Computed values

Within r²SCAN shifted to the HSE06 gap+SOC, Cs2U2O7 (space group C2/m) is found to have a n (E ∥ b, λ = 589 nm) of 1.87, an index of refraction at 589 nm for light polarized perpendicular to the ab-plane of 1.95 and an index of refraction for a-polarized light (589 nm) of 1.97.